Computed values

| Crystal | Symmetry | System | expt. | Theory | Remark | Computed bandgap energy [eV] |
|---|---|---|---|---|---|---|
| ScY2AlO6 | C2/m | in the ScIn2AlO6 lattice | - | HSE12s | - | 6.18 |
| Cu2Al2SeS3 | C2 | - | - | PBEsol | - | 1.49 |
| ordered Cd0.25Mg0.75S0.75Se0.25 | R3m | - | - | HSE06 | - | 3.26 |
| NbRuSi2 | P4/nmm | - | - | PBEsol | - | 0.00 |
| Cm(BF4)3 | P6_3/m | - | - | HSE06 | - | 7.97 |
| IrPdCuGa | F-43m | - | - | HSE12s | - | 0.00 |
| CrB-type ScSi | Cmcm | (1 0 0) surface, 5.9 Å thick film | bulk ScSi (Cmcm): band gap 0 eV (metallic, no gap) | HSE06 | - | 0.00 |
| NdBO3 | P-1 | - | - | HSE06 | 4f levels left out | 6.79 |